First-principles data

[PET-OMat-S (machine-learned potential)] intermetallic ZrAl in Pnma: volume of the conventional unit cell (Z = 4) = 155.9 Å³
[HSE] tetragonal zirconia: volume of the conventional unit cell (6 atoms) = 67.02 Å³, volume per atom = 11.17 Å³
[GGA-PBEsol] titanium molybdenum silicide (TiMoSi) in P-62m: volume of the conventional unit cell = 132.6 Å³, number of atoms in the cell = 9, volume per atom = 14.73 Å³
[r²SCAN] Dy6TmS8 in Fm-3m: volume of the conventional unit cell (60 atoms) = 1325 Å³